Within r2SCAN meta-GGA, tetragonal Sr₂Au₄Ge₃Bi [P4̄m2] is found to have an energy above the convex hull of 45 meV atom⁻¹, a cohesive energy of 3.61 eV atom⁻¹, a density of states at the Fermi level of 0.40 per eV per atom, an unrenormalised electronic heat capacity coefficient of 9.4 mJ/(mol K²), a density of 9.96 g/cm^3 and a formation energy per atom including spin-orbit coupling of -0.488 eV atom⁻¹.
Within r2SCAN meta-GGA, orthorhombic zirconium chromium silicide ZrCrSi₂ [Immm] is found to have an energy above the convex hull of 37 meV atom⁻¹, a cohesive energy of 5.20 eV atom⁻¹, a density of states at the Fermi level of 0.38 per eV per atom, an unrenormalised electronic heat capacity coefficient of 3.64 mJ/(mol K²) and a density of 5.51 g/cm^3.
Within r2SCAN meta-GGA, monoclinic manganese cobalt arsenide MnCoAs₆ [C2/m] is found to have an energy above the convex hull of 48 meV atom⁻¹, a cohesive energy of 3.35 eV atom⁻¹, a density of states at the Fermi level of 0.33 per eV per atom, an unrenormalised electronic heat capacity coefficient of 6.16 mJ/(mol K²) and a density of 6.36 g/cm^3.
Within r2SCAN+DMFT at 600 K with a fixed double counting, Y2CoAl4Ge2 [I4/mmm] is found to have a magnetic-ion contribution to the states at the poorer edge of the DMFT gap (0 if there is no gap or a wide band sets it) of 0.00 % and an electronic heat capacity coefficient by DMFT of 4.365 mJ/(mol K²).
A (100) film of Lu2Ni2In (about 7 Å thick, with Y for the outermost Lu) was studied in PBEsol+DMFT, where its linear specific heat coefficient γ equals 7.715 mJ/(mol K²).
Within r2SCAN+U, cubic manganese platinum oxide Mn₂Pt₂O₇ [Fd3̄m] is found to have a Cv (T = 50 K) of 28 J/(mol K), a Cv (T = 100 K) of 84 J/(mol K), a Cv (T = 200 K) of 163 J/(mol K), a Cv (T = 298 K) of 206 J/(mol K), a Cv (T = 600 K) of 253 J/(mol K) and a Cv (T = 1000 K) of 266 J/(mol K).
Within r2SCAN+rVV10, quasi-harmonic to first order, at constant pressure, with the electrons' part, if any, rhombohedral tin telluride (SnTe) [R3m] is found to have a r2SCAN isobaric heat capacity at 300 K of 49.6 J/(mol K). In experiments on SnTe (NaCl type, Fm-3m), the heat capacity is 12 cal/(mol K) (300 K).
Within PBEsol+DMFT, 1T-niobium diselenide (NbSe2) is found to have a linear specific heat coefficient γ of 4.725 mJ/(mol K²). When NbSe2 (2H, P63/mmc) is measured, the Sommerfeld coefficient is 18.51 mJ/(mol K²).
Within r2SCAN meta-GGA, trigonal Pd-Pt-Ag compound PdPt₃Ag₂ [P3̄m1] is found to have an energy above the convex hull of 10 meV atom⁻¹, a cohesive energy of 4.54 eV atom⁻¹, a density of states at the Fermi level of 0.66 per eV per atom, an unrenormalised electronic heat capacity coefficient of 9.36 mJ/(mol K²), a density of 15.98 g/cm^3 and a formation energy per atom including spin-orbit coupling of -0.050 eV atom⁻¹.
tetragonal tantalum nickel germanide Ta₄NiGe [I422] was studied in r2SCAN meta-GGA, where its energy above the convex hull equals 0.0 meV atom⁻¹, its cohesive energy equals 7.09 eV atom⁻¹, its density of states at the Fermi level equals 0.47 per eV per atom, its unrenormalised electronic heat capacity coefficient equals 6.66 mJ/(mol K²), its density equals 14.7 g/cm^3 and its formation energy per atom including spin-orbit coupling equals -0.377 eV atom⁻¹.
Within r2SCAN meta-GGA, monoclinic hafnium manganese silicide Hf₃Mn₂Si₄ [C2/m] is found to have an energy above the convex hull of 110 meV atom⁻¹, a cohesive energy of 5.51 eV atom⁻¹, a density of states at the Fermi level of 0.49 per eV per atom, an unrenormalised electronic heat capacity coefficient of 10.35 mJ/(mol K²), a density of 8.92 g/cm^3 and a formation energy per atom including spin-orbit coupling of -0.595 eV atom⁻¹.
orthorhombic Ti-V-Ga compound TiV₄Ga [Cmmm] was studied in r2SCAN meta-GGA, where its energy above the convex hull equals 73 meV atom⁻¹, its cohesive energy equals 4.51 eV atom⁻¹, its density of states at the Fermi level equals 0.62 per eV per atom, its unrenormalised electronic heat capacity coefficient equals 8.82 mJ/(mol K²) and its density equals 6.12 g/cm^3.
Within PBEsol+DMFT, BaRhCoSb2 [I-4m2] is found to have a linear specific heat coefficient γ of 30.765 mJ/(mol K²).
Within PBEsol+DMFT, orthorhombic Mn-Ga-Al-In compound Mn₂Ga₂AlIn [Amm2] is found to have a linear specific heat coefficient γ of 64.50 mJ/(mol K²).
cubic La-Co-Ga compound La₁₂Co₆Ga [Im3̄] was studied in r2SCAN+DMFT at 600 K with a fixed double counting, where its magnetic-ion contribution to the states at the poorer edge of the DMFT gap (0 if there is no gap or a wide band sets it) equals 0.00 % and its electronic heat capacity coefficient by DMFT equals 40.3 mJ/(mol K²).
Within r2SCAN meta-GGA, tetragonal V-W-Mo compound V₃WMo₄ [P4/mmm] is found to have an energy above the convex hull of 4 meV atom⁻¹, a cohesive energy of 5.69 eV atom⁻¹, a density of states at the Fermi level of 0.53 per eV per atom, an unrenormalised electronic heat capacity coefficient of 9.92 mJ/(mol K²), a density of 10.18 g/cm^3 and a formation energy per atom including spin-orbit coupling of -0.121 eV atom⁻¹.
Within r2SCAN+rVV10, monoclinic La₄SiPBr₂ [P2/m] is found to have an energy above the convex hull of 0.0 meV atom⁻¹, a cohesive energy of 5.12 eV atom⁻¹, a density of states at the Fermi level of 0.48 per eV per atom, an unrenormalised electronic heat capacity coefficient of 9.12 mJ/(mol K²) and a density of 5.48 g/cm^3.
rhombohedral gold scandium oxide AuScO₂ [R3̄m] was studied in r2SCAN, quasi-harmonic to first order, at constant pressure, with the electrons' part, if any, where its r2SCAN isobaric heat capacity at 300 K equals 80.8 J/(mol K).
Within PBEsol+DMFT, a (100) film of Nb3W4Mo4 (about 14 Å thick (on the ordered crystal's own axes), with Co for the outermost W) is found to have a linear specific heat coefficient γ of 36.34 mJ/(mol K²).
Within r2SCAN+rVV10, a-Se-Ge-Si (30 at.% Ge and 30 at.% Si, balance Se) (remark: a learned potential made the glass) is found to have a vibrational entropy at 300 K of 3.98 k_B per atom and a zero-point energy per atom of 38.1 meV atom⁻¹.
Within r2SCAN meta-GGA, In2Ga6Sn [P-3m1] is found to have an energy above the convex hull of 110 meV atom⁻¹, a cohesive energy of 2.68 eV atom⁻¹, a density of states at the Fermi level of 0.35 per eV per atom, an unrenormalised electronic heat capacity coefficient of 7.38 mJ/(mol K²), a density of 6.58 g/cm^3 and a formation energy per atom including spin-orbit coupling of 0.112 eV atom⁻¹.
cubic Ca₄P₂Te [Fd3̄m] was studied in r2SCAN+rVV10, where its lattice vibrational entropy at 50 K equals 28.7 J/(mol K), its lattice vibrational entropy at 100 K equals 81.2 J/(mol K), its lattice vibrational entropy at 200 K equals 172.2 J/(mol K), its lattice vibrational entropy at 298 K equals 234.5 J/(mol K), its lattice vibrational entropy at 600 K equals 352.1 J/(mol K) and its lattice vibrational entropy at 1000 K equals 440.3 J/(mol K).
Within PBEsol+DMFT, trigonal titanium aluminum oxide Ti₆Al₂O [P3̄m1] is found to have a linear specific heat coefficient γ of 24.462 mJ/(mol K²).
Within PBEsol+DMFT, the (101̄0) face of hexagonal zirconium nickel phosphide Zr₂NiP₂ [P6₃/mmc] (6.5 Å slab) is found to have a linear specific heat coefficient γ of 5.415 mJ/(mol K²).
Within r2SCAN+rVV10, rhombohedral magnesium bismuthide (Mg₃Bi₂) [R3̄c] is found to have an energy above the convex hull of 38 meV atom⁻¹, a cohesive energy of 2.38 eV atom⁻¹, a density of states at the Fermi level of 0.016 per eV per atom, an unrenormalised electronic heat capacity coefficient of 0.20 mJ/(mol K²), a density of 5.72 g/cm^3 and a formation energy per atom including spin-orbit coupling of -0.248 eV atom⁻¹. As measured, Mg3Bi2 (P-3m1) has a formation enthalpy of -132 kJ/mol (298 K, Knudsen effusion mass spectrometry). As measured, Mg3Bi2 (hexagonal, P-3m1) has a density of 5.94 g/cm³.
Within PBEsol+DMFT, tetragonal Rh-Pt compound Rh₅Pt₃ [I4̄m2] is found to have a linear specific heat coefficient γ of 34.560 mJ/(mol K²).
Within r2SCAN meta-GGA, Cu4SnS4 [Pnma] is found to have an energy above the convex hull of 55 meV atom⁻¹, a cohesive energy of 3.74 eV atom⁻¹, a density of states at the Fermi level of 0.006 per eV per atom, an unrenormalised electronic heat capacity coefficient of 0.126 mJ/(mol K²), a density of 5.06 g/cm^3 and a formation energy per atom including spin-orbit coupling of -0.330 eV atom⁻¹. In experiments on it, the density is 5.05 g/cm³ (β, orthorhombic) and the formation enthalpy is -327.7 kJ/mol, or -0.3774 eV/atom (298 K, EMF).
monoclinic Mg-Au-In compound MgAu₈In₂ [C2/m] was studied in r2SCAN meta-GGA, where its energy above the convex hull equals 24 meV atom⁻¹, its cohesive energy equals 3.31 eV atom⁻¹, its density of states at the Fermi level equals 0.25 per eV per atom, its unrenormalised electronic heat capacity coefficient equals 6.4 mJ/(mol K²), its density equals 15.14 g/cm^3 and its formation energy per atom including spin-orbit coupling equals -0.232 eV atom⁻¹.
orthorhombic barium ruthenium germanide BaRu₂Ge₂ [Fddd] ((010)-plane biaxial strain: +3%) was studied in PBEsol+DMFT, where its linear specific heat coefficient γ equals 4.040 mJ/(mol K²).
monoclinic Ba₂Ir₂Ge₂B [C2/m] was studied in r2SCAN meta-GGA, where its energy above the convex hull equals 0.0 meV atom⁻¹, its cohesive energy equals 5.33 eV atom⁻¹, its density of states at the Fermi level equals 0.33 per eV per atom, its unrenormalised electronic heat capacity coefficient equals 5.39 mJ/(mol K²), its density equals 8.24 g/cm^3 and its formation energy per atom including spin-orbit coupling equals -0.709 eV atom⁻¹.
Within r2SCAN meta-GGA, Rh2As [Fm-3m] is found to have a lattice vibrational entropy at 50 K of 6.3 J/(mol K), a lattice vibrational entropy at 100 K of 26.7 J/(mol K), a lattice vibrational entropy at 200 K of 65.1 J/(mol K), a lattice vibrational entropy at 298 K of 91.8 J/(mol K), a lattice vibrational entropy at 600 K of 142.2 J/(mol K) and a lattice vibrational entropy at 1000 K of 180.0 J/(mol K).
Within PBEsol+DMFT, hcp Fe [P63/mmc] (+3.6% shear strain between [11-20] and [1-100]) is found to have a linear specific heat coefficient γ of 4.243 mJ/(mol K²). In the lab, unstrained Fe (Im-3m) shows a Sommerfeld coefficient of 5.04 mJ/(mol K²).